First-principles data

[r2SCAN+rVV10] non-crystalline In₂O₃–Ga₂O₃–ZnO (36.2 mol% In₂O₃, 21.3 mol% Ga₂O₃, 42.5 mol% ZnO) (remark: a learned potential made the glass): 300 K min. thermal conductivity (Cahill-Pohl) = 0.94 W m⁻¹ K⁻¹, glass-limit thermal conductivity from Cahill's formula for T ≫ ΘD = 1.1 W m⁻¹ K⁻¹, speed of sound (longitudinal) = 5.13 km/s, shear wave velocity = 2.58 km/s